{"compound": "TiHfCN", "space_group": "Pmm2, No. 25", "system": "neutral Hf-on-Ti antisite defect (next to 4 C and 2 N), 32-atom cell, from the pure elements", "method": "TM", "remark": "doubtful: it includes the strain energy of another functional's geometry", "defect formation enthalpy ΔHf [eV]": -0.37}
{"compound": "chalcopyrite Ga2AsP", "system": "at 300 K", "method": "r²SCAN", "κL [W/(m K)]": 41, "lattice thermal conductivity κ_pure of isotopically pure material [W/(m K)]": 42, "lattice thermal conductivity at a crystallite size of 100 nm [W/(m K)]": 12, "thermal diffusivity due to phonons [mm²/s]": 24, "heat capacity at constant volume (Cv) [MJ/(m³ K)]": 1.74, "mode-heat-capacity-weighted average anharmonic linewidth as a percentage of frequency": 0.52, "experiment": "GaP0.5As0.5 (alloy, F-43m): thermal conductivity 0.14 W/(cm K) (polycrystal, 273 K, Te-, Se- or Si-doped, n = 2-4e18 cm-3)"}
{"compound": "TaTi3Au2", "space_group": "Amm2, No. 38", "method": "r²SCAN", "formation energy per atom [eV/atom]": -0.27}
{"compound": "Sr2AgZn6Al", "space_group": "C2/m, No. 12", "method": "r²SCAN", "average net Bader charge per Sr atom [e]": 1.38, "average net Bader charge per Ag atom [e]": -0.61, "average net Bader charge per Zn atom [e]": -0.44, "average net Bader charge per Al atom [e]": 0.47}